DFT results

compound & symmetry & functional & result \\
\hline
Sr₂AsN₂ & C2/m & r2SCAN & average QTAIM atomic volume of Sr 19.8 Å^3; average QTAIM atomic volume of As 44.0 Å^3; average QTAIM atomic volume of N 16.2 Å^3 \\
Ba₂SrRhO₆ & C2/m & r2SCAN & average QTAIM atomic volume of Ba 23.7 Å^3; average QTAIM atomic volume of Sr 15.1 Å^3; average QTAIM atomic volume of Rh 9.4 Å^3; average QTAIM atomic volume of O 13.9 Å^3 \\
Na2LiInSb2 & Ibam & r²SCAN+rVV10 & average QTAIM atomic volume of Na 11.1 Å^3; average QTAIM atomic volume of Li 4.0 Å^3; average QTAIM atomic volume of In 25.5 Å^3; average QTAIM atomic volume of Sb 54.7 Å^3 \\
TiNb₃O₂Cl₇ & C2/c & r²SCAN+U & average QTAIM atomic volume of Ti 9.2 Å^3; average QTAIM atomic volume of Nb 13.2 Å^3; average QTAIM atomic volume of O 13.1 Å^3; average QTAIM atomic volume of Cl 28.8 Å^3 \\
RbTiSe₂S & P-1 & r²SCAN+rVV10 & average QTAIM atomic volume of Rb 28.0 Å^3; average QTAIM atomic volume of Ti 10.1 Å^3; average QTAIM atomic volume of Se 34.1 Å^3; average QTAIM atomic volume of S 31.1 Å^3 \\
CsRbSe & Pnma & r²SCAN+rVV10 & average QTAIM atomic volume of Cs 41.5 Å^3; average QTAIM atomic volume of Rb 29.3 Å^3; average QTAIM atomic volume of Se 49.5 Å^3 \\
C₈H₂₀I₄N₄Zn & P-1 & r²SCAN+rVV10 & average QTAIM atomic volume of N 10.8 Å^3; average QTAIM atomic volume of H 6.2 Å^3; average QTAIM atomic volume of Zn 12.1 Å^3; average QTAIM atomic volume of C 7.7 Å^3; average QTAIM atomic volume of I 49.0 Å^3 \\
Y₂Mo₃Si₄ & P2₁/c & r2SCAN & average QTAIM atomic volume of Y 14.2 Å^3; average QTAIM atomic volume of Mo 16.9 Å^3; average QTAIM atomic volume of Si 18.0 Å^3 \\
Hf₂Ir₅GaB₂ & P4/mbm & r2SCAN & average QTAIM atomic volume of Hf 11.6 Å^3; average QTAIM atomic volume of Ir 17.7 Å^3; average QTAIM atomic volume of Ga 10.9 Å^3; average QTAIM atomic volume of B 6.9 Å^3 \\
BaPd₂SnS₄ & I-42m & r2SCAN & average QTAIM atomic volume of Ba 24.8 Å^3; average QTAIM atomic volume of Pd 21.8 Å^3; average QTAIM atomic volume of Sn 18.4 Å^3; average QTAIM atomic volume of S 24.1 Å^3 \\
Hf₇Co₂Sn₂ & Imm2 & r2SCAN & average QTAIM atomic volume of Hf 17.6 Å^3; average QTAIM atomic volume of Co 20.9 Å^3; average QTAIM atomic volume of Sn 29.4 Å^3 \\
MoMnInC & P-3m1 & r2SCAN & average QTAIM atomic volume of Mo 14.4 Å^3; average QTAIM atomic volume of Mn 10.6 Å^3; average QTAIM atomic volume of In 20.1 Å^3; average QTAIM atomic volume of C 9.8 Å^3 \\
YNi₆As₄ & P-6m2 & r2SCAN & average QTAIM atomic volume of Y 14.2 Å^3; average QTAIM atomic volume of Ni 11.6 Å^3; average QTAIM atomic volume of As 16.8 Å^3 \\
Zr₂SeS₂ & C2/m & r2SCAN & average QTAIM atomic volume of Zr 13.5 Å^3; average QTAIM atomic volume of Se 28.8 Å^3; average QTAIM atomic volume of S 25.9 Å^3 \\
Ba2Pd3SnSb4 & P-4m2 & r²SCAN+rVV10 & average QTAIM atomic volume of Ba 26.6 Å^3; average QTAIM atomic volume of Pd 22.8 Å^3; average QTAIM atomic volume of Sn 25.4 Å^3; average QTAIM atomic volume of Sb 27.6 Å^3 \\
Sc₅Rh₆Cu & Immm & r2SCAN & average QTAIM atomic volume of Sc 9.8 Å^3; average QTAIM atomic volume of Rh 21.2 Å^3; average QTAIM atomic volume of Cu 13.2 Å^3 \\
SrCl₂·2H₂O & C2/c & r²SCAN+rVV10 & average QTAIM atomic volume of Sr 17.6 Å^3; average QTAIM atomic volume of O 16.3 Å^3; average QTAIM atomic volume of H 1.9 Å^3; average QTAIM atomic volume of Cl 29.7 Å^3 \\
CdSe & Pm-3n & r²SCAN+rVV10 & average QTAIM atomic volume of Cd 23.4 Å^3; average QTAIM atomic volume of Se 37.2 Å^3 \\
LaPdAl₂ & Cmcm & r2SCAN & average QTAIM atomic volume of La 24.2 Å^3; average QTAIM atomic volume of Pd 31.7 Å^3; average QTAIM atomic volume of Al 15.1 Å^3 \\
LiLa₄AuO₈ & Cmmm & r2SCAN & average QTAIM atomic volume of Li 3.6 Å^3; average QTAIM atomic volume of La 18.2 Å^3; average QTAIM atomic volume of Au 18.0 Å^3; average QTAIM atomic volume of O 14.0 Å^3 \\
Mg7Ag2Au2 & Imm2 & r2SCAN & average QTAIM atomic volume of Mg 7.1 Å^3; average QTAIM atomic volume of Ag 34.9 Å^3; average QTAIM atomic volume of Au 45.1 Å^3 \\
Ca₄Ni₄Sn₃ & Cmcm & r2SCAN & average QTAIM atomic volume of Ca 15.2 Å^3; average QTAIM atomic volume of Ni 20.4 Å^3; average QTAIM atomic volume of Sn 33.2 Å^3 \\
Y2ScRhGa3Ge2 & Amm2 & r2SCAN & average QTAIM atomic volume of Y 15.5 Å^3; average QTAIM atomic volume of Sc 12.0 Å^3; average QTAIM atomic volume of Rh 21.9 Å^3; average QTAIM atomic volume of Ga 17.5 Å^3; average QTAIM atomic volume of Ge 25.8 Å^3 \\
Ba2Au3P & Pmm2 & r2SCAN & average QTAIM atomic volume of Ba 26.3 Å^3; average QTAIM atomic volume of Au 28.7 Å^3; average QTAIM atomic volume of P 24.9 Å^3 \\
Sc6Ni16Ge7 & Fm-3m & r2SCAN & average QTAIM atomic volume of Sc 11.3 Å^3; average QTAIM atomic volume of Ni 13.4 Å^3; average QTAIM atomic volume of Ge 14.7 Å^3 \\
MgIr₄Ge₆ & I-42m & r2SCAN & average QTAIM atomic volume of Mg 6.6 Å^3; average QTAIM atomic volume of Ir 21.6 Å^3; average QTAIM atomic volume of Ge 16.3 Å^3 \\
PuB₄ & P4/mbm & r2SCAN & average QTAIM atomic volume of Pu 18.1 Å^3; average QTAIM atomic volume of B 8.3 Å^3 \\
Ca₃Mg₂Al₉ & Immm & r2SCAN & average QTAIM atomic volume of Ca 14.7 Å^3; average QTAIM atomic volume of Mg 7.2 Å^3; average QTAIM atomic volume of Al 26.6 Å^3 \\
EuSe & Pm-3m & r²SCAN+rVV10 & average QTAIM atomic volume of Eu 20.3 Å^3; average QTAIM atomic volume of Se 30.6 Å^3 \\
Pd₉CuAg₂ & P4/mmm & r2SCAN & average QTAIM atomic volume of Pd 15.5 Å^3; average QTAIM atomic volume of Cu 11.2 Å^3; average QTAIM atomic volume of Ag 14.8 Å^3 \\
Fe₄Ni₇Rh & P-1 & r2SCAN & average QTAIM atomic volume of Fe 10.6 Å^3; average QTAIM atomic volume of Ni 11.2 Å^3; average QTAIM atomic volume of Rh 15.1 Å^3 \\
Zn₂TiO₄ & Imma & r2SCAN & average QTAIM atomic volume of Zn 9.7 Å^3; average QTAIM atomic volume of Ti 6.8 Å^3; average QTAIM atomic volume of O 12.3 Å^3 \\